First-principles data

Nb4Mn3Ru (Pmmm) was studied in r2SCAN (remark: metallic, and in good metals electrons carry most of the heat), where its ratio of bulk to shear moduli (K/G) equals 2.31, its longitudinal acoustic velocity equals 6.43 km/s, its transverse speed of sound equals 3.37 km/s, its Debye-averaged speed of sound equals 3.77 km/s, its Debye temperature T_D equals 459 K and its κ_L,min equals 1.2 W/(m K).
Within r2SCAN, RbSm(CO3)2 (No. 15) is found to have a ratio of bulk to shear moduli (K/G) of 2.42, a longitudinal acoustic velocity of 4.69 km/s, a transverse speed of sound of 2.42 km/s, a Debye-averaged speed of sound of 2.71 km/s, a Debye temperature T_D of 334 K and a κ_L,min of 0.91 W/(m K).
Ni3Pt2 (No. 166) was studied in r2SCAN (remark: metallic, and in good metals electrons carry most of the heat), where its ratio of bulk to shear moduli (K/G) equals 2.13, its longitudinal acoustic velocity equals 4.98 km/s, its transverse speed of sound equals 2.68 km/s, its Debye-averaged speed of sound equals 2.99 km/s, its Debye temperature T_D equals 380 K and its κ_L,min equals 1.0 W/(m K).
HfZr2RhAu2Al3 (No. 38) was studied in r2SCAN (remark: metallic, and in good metals electrons carry most of the heat), where its ratio of bulk to shear moduli (K/G) equals 2.10, its longitudinal acoustic velocity equals 5.09 km/s, its transverse speed of sound equals 2.75 km/s, its Debye-averaged speed of sound equals 3.07 km/s, its Debye temperature T_D equals 349 K and its κ_L,min equals 0.86 W/(m K).
KZnSb (No. 187) was studied in r²SCAN+rVV10, where its ratio of bulk to shear moduli (K/G) equals 1.47, its longitudinal acoustic velocity equals 3.77 km/s, its transverse speed of sound equals 2.25 km/s, its Debye-averaged speed of sound equals 2.49 km/s, its Debye temperature T_D equals 237 K and its κ_L,min equals 0.47 W/(m K).
Zr3Zn2Al3 (No. 63) was studied in r2SCAN (remark: metallic, and in good metals electrons carry most of the heat), where its ratio of bulk to shear moduli (K/G) equals 1.49, its longitudinal acoustic velocity equals 6.25 km/s, its transverse speed of sound equals 3.72 km/s, its Debye-averaged speed of sound equals 4.12 km/s, its Debye temperature T_D equals 467 K and its κ_L,min equals 1.1 W/(m K).
Sr3LaBi3 (P213) was studied in r²SCAN+rVV10, where its ratio of bulk to shear moduli (K/G) equals 1.60, its longitudinal acoustic velocity equals 3.19 km/s, its transverse speed of sound equals 1.87 km/s, its Debye-averaged speed of sound equals 2.07 km/s, its Debye temperature T_D equals 186 K and its κ_L,min equals 0.35 W/(m K).
Within r2SCAN, VMoPd4 (No. 47) (remark: metallic, and in good metals electrons carry most of the heat) is found to have a ratio of bulk to shear moduli (K/G) of 2.26, a longitudinal acoustic velocity of 5.53 km/s, a transverse speed of sound of 2.92 km/s, a Debye-averaged speed of sound of 3.26 km/s, a Debye temperature T_D of 397 K and a κ_L,min of 1.1 W/(m K).
Within r²SCAN+rVV10, ordered WTe0.5Se1.5 (No. 6) is found to have a ratio of bulk to shear moduli (K/G) of 1.64, a longitudinal acoustic velocity of 3.05 km/s, a transverse speed of sound of 1.77 km/s, a Debye-averaged speed of sound of 1.96 km/s, a Debye temperature T_D of 206 K and a κ_L,min of 0.45 W/(m K).
La3Co2Sn3 (No. 12) was studied in r2SCAN (remark: metallic, and in good metals electrons carry most of the heat), where its ratio of bulk to shear moduli (K/G) equals 2.06, its longitudinal acoustic velocity equals 3.72 km/s, its transverse speed of sound equals 2.02 km/s, its Debye-averaged speed of sound equals 2.25 km/s, its Debye temperature T_D equals 230 K and its κ_L,min equals 0.51 W/(m K).
Within r2SCAN, Ti3NSe (No. 63) (remark: metallic, and in good metals electrons carry most of the heat) is found to have a ratio of bulk to shear moduli (K/G) of 1.91, a longitudinal acoustic velocity of 6.87 km/s, a transverse speed of sound of 3.82 km/s, a Debye-averaged speed of sound of 4.25 km/s, a Debye temperature T_D of 533 K and a κ_L,min of 1.4 W/(m K).
Within r²SCAN+rVV10, Ba3SiO (Pm-3m) is found to have a ratio of bulk to shear moduli (K/G) of 1.54, a longitudinal acoustic velocity of 4.11 km/s, a transverse speed of sound of 2.42 km/s, a Debye-averaged speed of sound of 2.68 km/s, a Debye temperature T_D of 256 K and a κ_L,min of 0.51 W/(m K).